Compound & Symmetry & Case & Functional & Remark & Result \\
\hline
La$_2$TiTe & R$\bar{3}$m & fixed La$_2$IrTe cell & PBEsol+DMFT & - & Sommerfeld coefficient γ 60.24 mJ/(mol K²) \\
Ni$_5$Rh$_2$Pt$_5$ & C2/m & - & DFT-r2SCAN & - & convex hull distance ΔE$_{hull}$ 33 meV/atom; cohesive energy (E$_{coh}$) 5.29 eV atom⁻¹; density of states at the Fermi level 0.92 per eV per atom; bare linear specific-heat coefficient γ$_b$ 26.0 mJ/(mol K²); calculated density 15.31 g/cm^3; formation energy per atom including spin-orbit coupling -0.073 eV atom⁻¹ \\
VMo$_2$CoP$_4$ & P$\bar{3}$m1 & - & DFT-r2SCAN & - & convex hull distance ΔE$_{hull}$ 14 meV/atom; cohesive energy (E$_{coh}$) 4.99 eV atom⁻¹; density of states at the Fermi level 0.44 per eV per atom; bare linear specific-heat coefficient γ$_b$ 8.32 mJ/(mol K²); calculated density 6.51 g/cm^3 \\
YZnIn & P63mc & - & DFT-r2SCAN & - & convex hull distance ΔE$_{hull}$ 0.0 meV/atom; cohesive energy (E$_{coh}$) 3.26 eV atom⁻¹; density of states at the Fermi level 0.14 per eV per atom; bare linear specific-heat coefficient γ$_b$ 0.96 mJ/(mol K²); calculated density 6.59 g/cm^3 \\
Hf9Ta2NbO3 & P-3m1 & - & PBEsol+DMFT & - & Sommerfeld coefficient γ 20.10 mJ/(mol K²) \\
Mg$_2$ZnBN$_3$ & P6$_3$/mmc & - & DFT-r2SCAN & - & C$_V$,m at 50 K 13.3 J/(mol K); C$_V$,m at 100 K 42.7 J/(mol K); C$_V$,m at 200 K 93.1 J/(mol K); C$_V$,m at 298 K 121.1 J/(mol K); C$_V$,m at 600 K 154.0 J/(mol K); C$_V$,m at 1000 K 165.2 J/(mol K) \\
La$_4$AsS$_3$ & I4/mmm & - & r²SCAN+rVV10 & - & convex hull distance ΔE$_{hull}$ 3 meV/atom; cohesive energy (E$_{coh}$) 5.97 eV atom⁻¹; density of states at the Fermi level 0.49 per eV per atom; bare linear specific-heat coefficient γ$_b$ 9.12 mJ/(mol K²); calculated density 5.74 g/cm^3 \\
Ni$_3$In & P6$_3$/mmc & (0001) surface, 4.2 Å thick film & PBEsol+DMFT & - & Sommerfeld coefficient γ 61.92 mJ/(mol K²) \\
Ti$_8$Ge$_2$C$_3$N$_3$ & P$\bar{3}$m1 & - & DFT-r2SCAN & - & convex hull distance ΔE$_{hull}$ 21 meV/atom; cohesive energy (E$_{coh}$) 6.44 eV atom⁻¹; density of states at the Fermi level 0.31 per eV per atom; bare linear specific-heat coefficient γ$_b$ 11.8 mJ/(mol K²); calculated density 5.52 g/cm^3 \\
CuCrSnS$_4$ & Imma & - & DFT-r2SCAN & - & phonon contribution to the entropy (T = 50 K) 14.7 J/(mol K); phonon contribution to the entropy (T = 100 K) 53.2 J/(mol K); phonon contribution to the entropy (T = 200 K) 131.6 J/(mol K); phonon contribution to the entropy (T = 298 K) 190.4 J/(mol K); phonon contribution to the entropy (T = 600 K) 305.2 J/(mol K); phonon contribution to the entropy (T = 1000 K) 393.4 J/(mol K) \\
EuNbO3 & Imma & - & DFT-r2SCAN & - & convex hull distance ΔE$_{hull}$ 22 meV/atom; cohesive energy (E$_{coh}$) 6.49 eV atom⁻¹; density of states at the Fermi level 0.33 per eV per atom; bare linear specific-heat coefficient γ$_b$ 3.90 mJ/(mol K²); calculated density 7.51 g/cm^3 \\
Zr$_{29}$Al$_{8.7}$O$_{44.9}$N$_{17.4}$ glass & - & - & r²SCAN+rVV10 & a learned potential made the glass & vibrational contribution to the entropy at 300 K 2.12 k_B per atom; zero-point energy 73.2 meV/atom \\
TiFe$_3$Al$_2$ & P4/mmm & - & PBEsol+DMFT & - & Sommerfeld coefficient γ 30.396 mJ/(mol K²) \\
Co2NbGa & Fm-3m & - & DFT-r2SCAN & - & convex hull distance ΔE$_{hull}$ 0.0 meV/atom; cohesive energy (E$_{coh}$) 5.03 eV atom⁻¹; density of states at the Fermi level 0.20 per eV per atom; bare linear specific-heat coefficient γ$_b$ 1.88 mJ/(mol K²); calculated density 8.96 g/cm^3 \\
AgMnV$_2$O$_7$ & C2 & - & r²SCAN+U & - & C$_V$,m at 50 K 45 J/(mol K); C$_V$,m at 100 K 99 J/(mol K); C$_V$,m at 200 K 169 J/(mol K); C$_V$,m at 298 K 207 J/(mol K); C$_V$,m at 600 K 251 J/(mol K); C$_V$,m at 1000 K 265 J/(mol K) \\
Co$_3$Be$_2$Ge & P$\bar{3}$m1 & - & DFT-r2SCAN & - & convex hull distance ΔE$_{hull}$ 0.0 meV/atom; cohesive energy (E$_{coh}$) 4.48 eV atom⁻¹; density of states at the Fermi level 0.25 per eV per atom; bare linear specific-heat coefficient γ$_b$ 3.60 mJ/(mol K²); calculated density 7.74 g/cm^3 \\